Computed values

LiIO4 (space group P21/c) / r2SCAN / quadrupole coupling size (I) 54.6 MHz / highest NQR line (I) 15.2 MHz